r²SCAN gives ordered CuBSe1.5S0.5 [C2] a K0 of 103 GPa.